Computed values

Compound & Symmetry & Case & Functional & Electron mass in HSE06, in the lightest direction [mₑ] & Electron mass in HSE06, in the heaviest direction [mₑ] & Assured density-of-states mass of the electrons in HSE06 [mₑ] & Complexity factor of the electrons in HSE06 & Assured complexity factor of the electrons in HSE06 & Least vertical distance from the electrons' band to the next, near its edge, in HSE06 [eV] \\
\hline
triclinic CaScAl$_3$O$_7$ & P$\bar{1}$, triclinic & carriers: electrons & HSE06 hybrid DFT & 0.46 & 0.53 & 0.48 & 1 & 1 & 1.16 \\